Computed values

As3 Ga1 Rh4 Sr2 [No. 115] | r2SCAN | conventional cell volume (Z = 1) 185.5 Å³
stannite CZTS | MACE-MPA-0 (machine-learned potential) | unit cell volume 326.6 Å³ | number of formula units Z 2
Li3FeN2 [Ibam] | HSE06 | unit cell volume 223.7 Å³ | number of formula units Z 4
Cd1 Hf1 N2 [No. 166] | r2SCAN+SOC | conventional cell volume (hexagonal axes) 151.9 Å³ | number of atoms in the cell 12
Ti2MoC2Si [P63mc] | N12 | volume of the conventional unit cell 136.7 Å³ | number of atoms in the cell 12
AgAuBr2Cl2 [P-1] | r2SCAN+D3(BJ) | unit cell volume (Z = 2) 312.2 Å³
Bi1 Fe2 O6 Ti1 [No. 146] | SevenNet-0 (machine-learned potential) (remark: not the ground state) | volume of the conventional unit cell (hexagonal axes) 361.6 Å³ | number of formula units Z 3
Zr4CoPd [P4/mcc] | r2SCAN | unit-cell volume 230.5 Å³ | number of formula units Z 2 | volume per atom 19.21 Å³
SrHfO3 (strontium hafnate) [No. 127] | r2SCAN | volume of the conventional unit cell 137.1 Å³ | number of formula units Z 2
DyMn3Si [P4/nmm] | r2SCAN | unit cell volume 174.8 Å³ | number of formula units Z 2 | volume per atom 17.48 Å³
MoCuAl [Imma] | BEEF-vdW | unit cell volume 166.3 Å³ | number of atoms in the cell 12 | volume per atom 13.86 Å³
In1 Ti2 [No. 164] | r2SCAN | cell volume V 112.0 Å³ | number of atoms in the cell 6
ZnSiO3 (zinc metasilicate) [No. 38] | WC | unit cell volume (10 atoms) 131.0 Å³
C5H12Se4 [No. 82] | rVV10 | volume of the unit cell (42 atoms) 516.1 Å³ | volume per atom 12.29 Å³
Ba1 Fe1 I1 O6 [No. 149] | HSE06 (remark: not the ground state) | unit cell volume 136.0 Å³ | number of formula units Z 1 | volume per atom 15.11 Å³
O3-NaRhO2 | PBEsol | cell volume V (hexagonal axes) 128.6 Å³ | number of atoms in the cell 12
HfTiSe2Te2 [P2/m] | LDA | volume of the conventional unit cell 144.0 Å³ | number of atoms in the cell 6
Mg2 Ru1 Sn1 [No. 225] | r2SCAN | unit cell volume 285.9 Å³ | number of formula units Z 4
C16H11ClOSe [No. 2] | r2SCAN+rVV10 | cell volume 642.0 Å³ | number of formula units Z 2
Ca1 Cu5 [No. 191] | PBEsol | conventional cell volume 86.93 Å³ | number of formula units Z 1 | volume per atom 14.49 Å³
H6 Os1 Sr2 [No. 225] | PBEsol | unit-cell volume (36 atoms) 431.0 Å³
Cr1 Hf4 N4 [No. 87] | PBEsol | unit cell volume (18 atoms) 210.8 Å³ | volume per atom 11.71 Å³
C1 O1 S2 Y4 [No. 10] | r2SCAN | volume of the conventional unit cell 145.0 Å³ | number of atoms in the cell 8
Zn4SiS6 [Cc] | PBEsol | conventional cell volume (44 atoms) 844.4 Å³ | volume per atom 19.19 Å³
Si2GeC [P-4m2] | PBEsol | volume of the conventional unit cell 60.16 Å³ | number of formula units Z 1
Cu3 O5 Sr2 [No. 71] | PBEsol | volume of the unit cell 244.9 Å³ | number of formula units Z 2
Cd4 S1 Te3 [No. 215] | r2SCAN+rVV10 | unit cell volume 256.0 Å³ | number of formula units Z 1
Ru1 Y1 [No. 221] | r2SCAN | cell volume V (2 atoms) 39.04 Å³
C1 Ge1 Sn2 [No. 160] | PET-MAD-S 1.6 (machine-learned potential) | conventional cell volume (hexagonal axes) 262.7 Å³ | number of formula units Z 3
AgInI4 [P-3m1] | PBE+D3(BJ) | unit cell volume 399.8 Å³ | number of atoms in the cell 12
Ag2InO2 [R-3m] | r2SCAN | unit cell volume (hexagonal axes) 213.8 Å³ | number of formula units Z 3
Al6 Co1 Pt2 Ru1 [No. 156] | SG4 | unit cell volume (Z = 1) 150.6 Å³